First-principles data

Crystal & Space group & Method & Result \\
\hline
tetragonal InNaSe$_{2}$ & No. 122 & DFT-PBEsol & cell volume 479.2 Å³; number of formula units Z 4 \\
CSe2 & Pnma & rVV10 & cell volume 337.5 Å³; number of atoms in the cell 12 \\
trigonal N$_{3}$U$_{2}$ & No. 164 & DFT-r2SCAN & cell volume (5 atoms) 68.60 Å³; volume per atom 13.72 Å³ \\
NbRuCoPt & Pmmm & DFT-r2SCAN & cell volume (Z = 1) 55.82 Å³; volume per atom 13.96 Å³ \\